Calculated properties

formula	space group	theory	remark	total spin moment per formula unit [μB]
Ti5Ga2	P21/m	PBEsol	-	0.00
Ir3Te8	P2/m	vdW-DF-cx	-	0.00
RbHf2AsS3	Cm	r2SCAN+rVV10	-	0.00
KNiRhCl6	P-31c	rMGGAC	another spin order may be lower	2.00